Calculated properties

formula; space group; theory; remark; Fe spin moment [μB]
CdFe2O4 spinel ferrite; -; RPBE; -; 3.71
Fe4P12Pr; Im-3; GGA-PBE; 4f moments left out; 0.00